Simulation summary

Q: What does r2SCAN give for Ta2MoO6 in C2/m?
A: The sizes of spin moments (with spin-orbit coupling, Mo) is 1.59 μB.

Q: What does r²SCAN+rVV10 give for Hf₂MnTl₂Se₆ in C2/m, monoclinic?
A: The sizes of spin moments (with spin-orbit coupling, Mn) is 4.39 μB.

Task: estimate the r2SCAN result for Bi₃Mn₂ in R3̄c, rhombohedral.
Answer: sizes of spin moments (with spin-orbit coupling, Mn) 3.93 μB, sizes of spin moments (with spin-orbit coupling, Bi) 0.15 μB and net spin moment (with spin-orbit coupling) 7.15 μB per formula unit

Task: estimate the r2SCAN result for Li12PuN6 in R-3.
Answer: sizes of spin moments (with spin-orbit coupling, Pu) 2.07 μB

Task: estimate the r²SCAN+rVV10 result for CuYbFrS₃ in Cmcm, orthorhombic.
Answer: sizes of spin moments (with spin-orbit coupling, Yb) 0.60 μB, sizes of spin moments (with spin-orbit coupling, Cu) 0.32 μB and sizes of spin moments (with spin-orbit coupling, S) 0.14 μB

Q: What does r²SCAN+rVV10 give for K3Ce3ThSe8 in R-3m?
A: The sizes of spin moments (with spin-orbit coupling, Ce) is 1.00 μB and the net spin moment (with spin-orbit coupling) is 0.99 μB per formula unit.

Task: estimate the r²SCAN+U+rVV10 result for TiICl₂ in P1̄, triclinic.
Answer: sizes of spin moments (with spin-orbit coupling, Ti) 0.84 μB and net spin moment (with spin-orbit coupling) 1.00 μB per formula unit

Task: estimate the r²SCAN+U result for MnMg₂BiO₆ in R3, rhombohedral.
Answer: sizes of spin moments (with spin-orbit coupling, Mn) 2.59 μB, sizes of spin moments (with spin-orbit coupling, O) 0.13 μB and net spin moment (with spin-orbit coupling) 2.00 μB per formula unit

Task: estimate the r2SCAN result for Au₃Pd₂Gd in Imm2, orthorhombic.
Answer: sizes of spin moments (with spin-orbit coupling, Gd) 7.02 μB and net spin moment (with spin-orbit coupling) 7.03 μB per formula unit

Task: estimate the r2SCAN result for Zr₂AgTeO₈ in C2/m, monoclinic.
Answer: sizes of spin moments (with spin-orbit coupling, Ag) 0.44 μB

Task: estimate the r2SCAN result for Cu2MnSn3S8 in R-3m.
Answer: sizes of spin moments (with spin-orbit coupling, Mn) 4.30 μB

Q: What does r²SCAN+U give for Sn₂MnSr₂O₈ in C2/m, monoclinic?
A: The sizes of spin moments (with spin-orbit coupling, Mn) is 2.68 μB.

Task: estimate the r2SCAN result for Ba2UN3 in Cmme.
Answer: sizes of spin moments (with spin-orbit coupling, U) 0.29 μB

Task: estimate the r²SCAN+rVV10 result for AmNa₃Sb₂ in P3̄m1, trigonal.
Answer: sizes of spin moments (with spin-orbit coupling, Am) 6.24 μB

Q: What does r2SCAN give for ZnPt₃Ni₂ in P4/mmm, tetragonal?
A: The sizes of spin moments (with spin-orbit coupling, Ni) is 0.95 μB and the net spin moment (with spin-orbit coupling) is 2.46 μB per formula unit.

Q: What does r2SCAN give for FeNi12Sn3 in P4/mmm?
A: The sizes of spin moments (with spin-orbit coupling, Fe) is 3.23 μB and the net spin moment (with spin-orbit coupling) is 5.99 μB per formula unit.